KHF (C2/m) by r2SCAN+rVV10 => EFG V<sub>zz</sub> (K) 3.01 ×10²¹ V/m², asymmetry parameter η of the K EFG tensor 0.04, absolute value of the nuclear quadrupole coupling constant of potassium 4.39 MHz, K NQR frequency ν<sub>NQR</sub> (highest line) 2.20 MHz, EFG V<sub>zz</sub> (H) 2.89 ×10²¹ V/m², asymmetry parameter η of the H EFG tensor 0.01
Na3Bi2SbS6 (C2/m) by DFT (r2SCAN) => EFG V<sub>zz</sub> (Bi) 3.56 ×10²¹ V/m², asymmetry parameter η of the Bi EFG tensor 0.07, absolute value of the nuclear quadrupole coupling constant of bismuth 36.3 MHz, Bi NQR frequency ν<sub>NQR</sub> (highest line) 6.04 MHz, EFG V<sub>zz</sub> (Sb) 1.49 ×10²¹ V/m², asymmetry parameter η of the Sb EFG tensor 0.48